Q: What does PET-OMat-S+D3(BJ) (machine-learned potential) give for MoSSe (space group Pnnm, no. 58)?
A: The volume of the conventional unit cell (12 atoms) is 223.0 Å³.

Task: estimate the rev-vdW-DF2 result for HfSiC2 (space group R3m).
Answer: volume of the conventional unit cell (hexagonal axes) 157.9 Å³ and number of formula units Z 3

Task: estimate the r²SCAN+rVV10 result for MnAu (space group Pm3̄m, no. 221) (remark: doubtful: the cell's symmetry or starting geometry may have kept it from a lower structure).
Answer: volume of the conventional unit cell 32.36 Å³, number of atoms in the cell 2 and volume per atom 16.18 Å³

Q: What does DFT (r2SCAN) give for Sn₃Sb₂Te₃ (space group Amm2, no. 38)?
A: The volume of the conventional unit cell is 513.6 Å³, the number of formula units Z is 2 and the volume per atom is 32.10 Å³.

Q: What does DFT (r2SCAN) give for Pt4CoCu5 (space group C2/m)?
A: The volume of the conventional unit cell is 263.9 Å³ and the number of formula units Z is 2.

Q: What does DFT (r2SCAN) give for Ag2TlBiCl6 (space group R3)?
A: The volume of the conventional unit cell (hexagonal axes) is 850.6 Å³ and the number of formula units Z is 3.

Task: estimate the DFT (r2SCAN) result for GeSe₂ (germanium(IV) selenide) (space group Pbcn, no. 60).
Answer: volume of the conventional unit cell 294.5 Å³ and number of formula units Z 4

Task: estimate the hybrid DFT (HSE06) result for WInO₄ (space group P3̄m1, no. 164).
Answer: volume of the conventional unit cell 227.8 Å³, number of atoms in the cell 12 and volume per atom 18.99 Å³

Q: What does optPBE-vdW give for Mg5Lu (space group P4/mmm)?
A: The volume of the conventional unit cell (Z = 1) is 142.3 Å³.

Task: estimate the PET-MAD-S 1.6 (machine-learned potential) result for Zn₃Se₂Te (space group I4̄m2, no. 119).
Answer: volume of the conventional unit cell 295.1 Å³ and number of formula units Z 2

Task: estimate the DFT (r2SCAN) result for Cs₄RbKP₂ (space group P6̄2m, no. 189).
Answer: volume of the conventional unit cell (24 atoms) 1033 Å³ and volume per atom 43.04 Å³

Q: What does hybrid DFT (HSE06) give for RbLiTeF6 (space group P312)?
A: The volume of the conventional unit cell is 163.3 Å³, the number of atoms in the cell is 9 and the volume per atom is 18.15 Å³.